## zinc azide (space group P21/c)
HSE06+D3 results
cell volume per atom: 13.9 Å³ per atom

## Pt2ZnIn2 intermetallic (space group P-3m1)
r2SCAN meta-GGA results
Im ε_inter at ħω = 3 eV: 15
Im ε_inter at ħω = 5 eV: 7.1

## Li4GaSbO6 (space group C2)
r2SCAN meta-GGA results
cell volume per atom: 9.2 Å³ per atom

## CaY intermetallic (space group R-3m)
r2SCAN meta-GGA results
Im ε_inter at ħω = 3 eV: 4.8
Im ε_inter at ħω = 5 eV: 2.9